First-principles data

- La4SrO7(001) slab (space group C2/m, no. 12): RPBE Ead of H using RPBE 1.07 eV